{"compound": "HgZn3SSe3", "space_group": "Cm", "method": "r²SCAN50+SOC", "calculated band gap [eV]": 4.03}
{"compound": "ordered Hf2NiAs0.75P0.25", "space_group": "No. 8", "system": "(001) plane strained biaxially by +0.75%", "method": "HSE06 hybrid DFT", "calculated band gap [eV]": 0.00}